Simulation summary

At the derived from VASP (r²SCAN) and from the RPA on formation and cohesion (on r²SCAN's orbitals) level, orthorhombic Zr₂ZnIn₃ in Cmmm shows a discrepancy in energy of formation between the random-phase approximation and the exchange-correlation functional of 0.037 eV per atom.